InAlHfO₅ [P2/m] was studied in r2SCAN+rVV10, where its net spin moment equals 0.00 μB per atom.